Task: estimate the PBE result for magnesium cadmium zinc oxide (MgCd$_2$Zn$_3$O$_6$) (#21).
Answer: cell volume 330.2 Å³, number of atoms in the cell 24 and volume per atom 13.76 Å³

Task: estimate the r2SCAN+rVV10 result for sodium uranium tin sulfide (NaUSn$_2$S$_6$) (#146).
Answer: cell volume (hexagonal axes, Z = 3) 746.1 Å³

Q: What does LDA give for Ge7Si (P-4m2)?
A: The cell volume is 177.5 Å³, the number of formula units Z is 1 and the volume per atom is 22.19 Å³.

Q: What does SevenNet-0 (machine-learned potential) give for Sr2TiRuO6 (P4/mmm)?
A: The cell volume is 123.9 Å³, the number of formula units Z is 1 and the volume per atom is 12.39 Å³.

Task: estimate the r2SCAN+rVV10 result for cesium rubidium copper chloride (CsRbCu$_2$Cl$_6$) (#13).
Answer: cell volume 511.8 Å³, number of formula units Z 2 and volume per atom 25.59 Å³

Task: estimate the r2SCAN result for Mg$_4$Zn$_4$TeSe$_5$S$_2$ (#121).
Answer: cell volume 777.3 Å³, number of atoms in the cell 32 and volume per atom 24.29 Å³

Task: estimate the PBE+SOC result for elemental tin (Sn) (#74).
Answer: cell volume (4 atoms) 113.5 Å³

Task: estimate the MACE-MPA-0 (machine-learned potential) result for silicon dioxide (SiO$_2$) (#20).
Answer: cell volume (Z = 8) 379.2 Å³

Task: estimate the HSE06+D3 result for PdMo13S26 (P-3).
Answer: cell volume 1362 Å³ and number of formula units Z 2

Task: estimate the r2SCAN-L result for intermetallic MgZrRhZn (#216).
Answer: cell volume (Z = 4) 271.2 Å³

Q: What does r2SCAN give for CaRhIn (Pnma)?
A: The cell volume (12 atoms) is 261.7 Å³.

Task: estimate the r2SCAN result for Ba$_3$WO$_5$I$_2$ (#44).
Answer: cell volume 543.6 Å³ and number of atoms in the cell 22